Simulation summary

r²SCAN run on SrSc4Cu5 (space group P4/mmm, tetragonal) finished: mean Bader basin volume (Sr) = 19.5 Å³, mean Bader basin volume (Sc) = 11.8 Å³, mean Bader basin volume (Cu) = 23.5 Å³
GGA-PBEsol run on CaCoNi2Ga4 (space group R-3m, rhombohedral) finished: volume = 15.3 Å³ per atom
r²SCAN run on D03 Fe3Ga (space group Fm-3m) finished: site moments (Ga) = -0.09 μB
r²SCAN run on Mg6Pd7Al16 (space group Fm-3m, cubic) finished: nearest neighbours (Pd–Al) = 2.53 Å, nearest neighbours (Mg–Al) = 2.99 Å
r²SCAN run on Am9O16 (space group P-1, triclinic) finished: formation energy = -3.19 eV per atom
r²SCAN run on Zr2NiAl5 (space group Pbam, orthorhombic) finished: interband ε2 (0.5 eV) = 47, interband ε2 (0.75 eV) = 37, interband ε2 (1 eV) = 25, interband ε2 (1.25 eV) = 24, interband ε2 (1.5 eV) = 22, interband ε2 (2 eV) = 20
HSE run on ordered MgTe0.25Se0.75 (space group R3m, rhombohedral), substitutional F impurity at the Se site, site 3a at 0 0 0.81 finished: transition level above valence band (+1/0) = 2.01 eV, transition level below conduction band (+1/0) = 0.44 eV, transition level above valence band (0/-1) = 2.11 eV, transition level below conduction band (0/-1) = 0.35 eV
r²SCAN run on IrAlSi (space group Amm2) finished: plasma frequency = 4.62 eV, rms Fermi velocity = 6.77 ×10⁵ m/s, resistivity times mean free path = 16.4 ×10⁻¹⁶ Ω m², lowest plasma frequency = 3.34 eV, highest plasma frequency = 5.46 eV, resistivity times mean free path along best axis = 10.8 ×10⁻¹⁶ Ω m²
r2SCAN with HSE06 band edges run on La2Ag2O2TeSe (space group P4mm), La vacancy, site 1a at 0 0 0.36 finished: transition level above valence band (0/-1) = 0.03 eV, transition level below conduction band (0/-1) = 2.02 eV, transition level above valence band (-1/-2) = 0.10 eV, transition level below conduction band (-1/-2) = 1.95 eV, transition level above valence band (-2/-3) = 0.22 eV, transition level below conduction band (-2/-3) = 1.83 eV
r²SCAN run on amorphous Al2SiO5, F on O's site, mean over sites (remark: the same calculation in HSE06 failed its lab check; a learned potential made the glass) finished: transition level above valence band (+1/0) = 3.88 eV, transition level above valence band (0/-1) = 2.60 eV, transition level above valence band (+1/-1) = 3.24 eV
r²SCAN run on BaAlGeF (space group P4/nmm, tetragonal) finished: elastic constant (C11) = 105 GPa, elastic constant (C12) = 28.5 GPa, elastic constant (C13) = 35.9 GPa, elastic constant (C33) = 75.1 GPa, elastic constant (C44) = 32.8 GPa, elastic constant (C66) = 30.3 GPa
r²SCAN run on Mg3Ru2PdSn3 (space group P-62m) finished: field gradient Vzz (Sn) = 10.4 ×10²¹ V/m², field gradient's asymmetry (Sn) = 0.29
HSE run on GaSe2 (space group P1), Br on Se's site, site 1a at 0.5 0.89 0.24 finished: transition level above valence band (+1/-1) = 1.01 eV, transition level below conduction band (+1/-1) = 0.59 eV
r²SCAN run on CaInGe (space group C2/m, monoclinic) (remark: metallic, and in good metals electrons carry most of the heat) finished: electronic thermal conductivity by Wiedemann Franz at 300 K = 13 W/(m K), bulk over shear modulus = 2.35, longitudinal sound speed = 3.87 km/s, transverse sound speed = 2.01 km/s, mean sound speed = 2.25 km/s, Debye temperature = 231 K, minimum lattice thermal conductivity = 0.52 W/(m K)
r²SCAN run on Y3Au2Si3 (space group Cmcm, orthorhombic) finished: bulk modulus = 103 GPa
HSE06 with spin–orbit coupling run on Ca(N3)2 (space group Fddd, orthorhombic), free carriers (electrons) finished: Seebeck coefficient at 300 K (doping 1e+18 per cm³) = -482 μV/K, Seebeck coefficient at 300 K (doping 1e+19 per cm³) = -287 μV/K, Seebeck coefficient at 300 K (doping 1e+20 per cm³) = -117 μV/K, Seebeck coefficient at 300 K (doping 1e+21 per cm³) = -51 μV/K